Calculated properties

[mBEEF] Nb3Ga4 [Immm]: density of states N(E) averaged over approximately EF ± 0.2 eV = 0.417 states/eV per atom
[r2SCAN+rVV10] In5N4As [Imm2]: density of states N(E) averaged over approximately EF ± 0.2 eV = 0.082 states/eV per atom
[SG4] Th2Ge, thin (101)-oriented layer, about 12 Å thick, with Ga for the outermost Ge: density of states N(E) averaged over approximately EF ± 0.2 eV = 1.075 states/eV per atom
[r2SCAN meta-GGA] V4W5 [C2/m]: density of states N(E) averaged over approximately EF ± 0.2 eV = 0.731 states/eV per atom
[r2SCAN meta-GGA] Ca2Co3Pt [R-3m]: density of states N(E) averaged over approximately EF ± 0.2 eV = 0.666 states/eV per atom, degree of spin polarisation around EF = -55.63 %, highest spin moment of any atom = 1.786 μB
[DFT (PBEsol)] Ba2Au6SiGe [P4mm], at 8 GPa (remark: doubtful: the k-mesh, or the interpolation on it, may be too coarse): density of states N(E) averaged over approximately EF ± 0.2 eV = 0.387 states/eV per atom
[optPBE-vdW] La3In2Si [P-3m1]: density of states N(E) averaged over approximately EF ± 0.2 eV = 0.539 states/eV per atom
[DFT (PBEsol)] La2Pd2Tl [P4/mbm], at 3 GPa (remark: doubtful): density of states N(E) averaged over approximately EF ± 0.2 eV = 0.540 states/eV per atom